r2SCAN gives VFeIr6 [P4/mmm] an elastic stiffness constant C11 of 512 GPa, an elastic stiffness constant C12 of 235 GPa, an elastic stiffness constant C13 of 232 GPa, an elastic stiffness constant C33 of 504 GPa, an elastic stiffness constant C44 of 237 GPa and an elastic stiffness constant C66 of 255 GPa.

HSE06 predicts that Ca₂VO₃ [P-3m1, #164] has a magnitude of the largest V magnetic moment within atomic spheres of 2.24 μ_B.